Simulation summary

* rhombohedral PuNp3Rb4S8 (space group R-3m): r2SCAN+rVV10 m_h* (ab plane) 0.98 m0, m_h* along c 30 m0
* C11H15Cl2NO6 (space group P-1): r2SCAN+rVV10 effective mass of holes at 3° to the a-axis 2.2 m0, effective mass of holes in a direction inclined at 21° to [111] 18 m0
* hambergite (Be2BO4H): r²SCAN m_h* along a 2.2 m0, effective hole mass parallel to b 3.1 m0, m_h* along c 7.5 m0
* trigonal Tc2SrBa3N6 (space group P-3m1): r²SCAN m_h* (ab plane) 7.0 m0, m_h* along c 1.1 m0
* double perovskite OsCa3O6: r²SCAN effective hole mass parallel to b 3.7 m0, hole effective mass at 10° from the normal to the bc plane 14 m0, effective mass of holes at 10° to the c-axis 29 m0
* monoclinic AuAgC4S4O12F12 (space group C2/c): r2SCAN+rVV10 effective hole mass parallel to b 3.8 m0, m_h* along c 23 m0
* orthorhombic MnAgLiCl4 (space group Imma): r2SCAN+U m_h* along a 2.3 m0, effective hole mass parallel to b 4.7 m0, m_h* along c 5.3 m0
* monoclinic TcMnO4Cl (space group C2/m): r2SCAN+U effective mass of holes in a direction inclined at 5° to [101] 4.9 m0, effective mass of holes in a direction inclined at 3° to [10−1] 9.2 m0, effective hole mass parallel to b 24 m0
* Co2CrTi3(PO4)6 (space group R3): r2SCAN+U m_h* along c 46 m0
* KV2AsO8 (space group C2/m): r²SCAN effective hole mass parallel to b 1.6 m0, effective mass of holes in a direction inclined at 18° to [10−1] 3.1 m0, effective mass of holes in a direction inclined at 12° to [101] 28 m0
* orthorhombic MgGeN2 (space group Pna21): r²SCAN m_h* along c 0.48 m0, effective hole mass parallel to b 2.7 m0, m_h* along a 3.6 m0
* monoclinic Sn2Na2S3 (space group Cm): r2SCAN+rVV10 m_h* along a 0.48 m0, effective hole mass parallel to b 1.1 m0, hole effective mass m_h* normal to the (001) plane 3.7 m0
* fergusonite LuNbO4 (space group C2/c): r²SCAN hole effective mass at 16° from the normal to the bc plane 1.3 m0, effective mass of holes at 16° to the c-axis 2.9 m0, effective hole mass parallel to b 8.2 m0
* monoclinic SRO (space group Cm): r²SCAN effective hole mass parallel to b 0.95 m0, hole effective mass at 11 degrees from the direction perpendicular to the ab plane 3.6 m0, effective mass of holes at 11° to the a-axis 5.1 m0
* monoclinic PdCoCl4 (space group C2/c): r2SCAN+U+rVV10 hole effective mass at 8 degrees from the direction perpendicular to the ab plane 4.2 m0, effective mass of holes at 8° to the a-axis 19 m0, effective hole mass parallel to b 48 m0
* trigonal MnPbCaCl6 (space group P-31c): r2SCAN+U+rVV10 m_h* (ab plane) 2.2 m0, m_h* along c 8.9 m0
* stranskiite (CuZn2As2O8): r²SCAN effective mass of holes at 18° to the a-axis 3.7 m0, hole effective mass at 30 degrees from the direction perpendicular to the ab plane 12 m0, m_h* (39° from b) 20 m0
* orthorhombic LaSiAs3 (space group Pna21): r²SCAN m_h* along a 0.38 m0, m_h* along c 0.63 m0, effective hole mass parallel to b 4.6 m0
* monoclinic NaHfO5As (space group C2/c): r²SCAN m_h* along c 0.30 m0
* orthorhombic HgBa2AsP (space group Cmc21): r2SCAN+rVV10 m_h* along a 0.20 m0, effective hole mass parallel to b 0.80 m0, m_h* along c 1.1 m0
* monoclinic CoBa2Cl6 (space group P21/c): r2SCAN+U+rVV10 effective hole mass parallel to b 1.5 m0, effective mass of holes in a direction inclined at 25° to [101] 17 m0, effective mass of holes in a direction inclined at 10° to [10−1] 32 m0
* orthorhombic Y2CaS4 (space group Pnma): r²SCAN m_h* along a 0.50 m0, m_h* along c 2.2 m0, effective hole mass parallel to b 2.5 m0
* orthorhombic AuAgBaS2 (space group Cmme): r²SCAN m_h* along a 0.23 m0, effective hole mass parallel to b 0.46 m0, m_h* along c 1.4 m0
* rhombohedral Bi2AgK5 (space group R-3m): r2SCAN+rVV10 m_h* (ab plane) 3.0 m0, m_h* along c 1.6 m0
* trigonal AlTlGeO4 (space group P31c): r²SCAN m_h* (ab plane) 5.3 m0, m_h* along c 1.2 m0
* C8H10CuN6S2 (space group P-1): r2SCAN+rVV10 m_h* (24° from b) 14 m0, effective mass of holes in a direction inclined at 18° to [11−1] 36 m0, effective mass of holes at 28° to the a-axis 42 m0
* tetragonal V2BiGdO8 (space group I-4m2): r²SCAN m_h* (ab plane) 2.1 m0, m_h* along c 1.0 m0
* triclinic C14H10O2N4 (space group P-1): r2SCAN+rVV10 hole effective mass at 7° from the normal to the bc plane 2.4 m0, hole effective mass at 18 degrees from the direction perpendicular to the ab plane 7.3 m0, m_h* (18° from b) 37 m0
* monoclinic Y2LaTl3Se6 (space group C2/m): r2SCAN+rVV10 hole effective mass m_h* normal to the (001) plane 0.19 m0, effective hole mass parallel to b 0.46 m0, m_h* along a 0.46 m0
* AgCu2PuCl8 (space group P-1): r2SCAN+rVV10 hole effective mass at 11° from the normal to the bc plane 4.5 m0, hole effective mass m_h* at 9° from the b* axis 8.1 m0, effective mass of holes at 9° to the c-axis 11 m0
* monoclinic Sn2Na6S7 (space group C2/c): r²SCAN effective mass of holes in a direction inclined at 23° to [10−1] 1.5 m0, effective mass of holes in a direction inclined at 4° to [101] 5.9 m0, effective hole mass parallel to b 14 m0
* tetragonal palladium sulfate (space group P42/m): r²SCAN m_h* (ab plane) 3.3 m0, m_h* along c 4.8 m0